DFT results

PET-OMat-S (machine-learned potential) predicts that TiIrO3 (R-3, no. 148) has a unit-cell volume (hexagonal axes) of 330.4 Å³ and a number of atoms in the cell of 30. HSE06 gives Fe2O3 (Pbcn, no. 60) a unit-cell volume (Z = 4) of 317.2 Å³.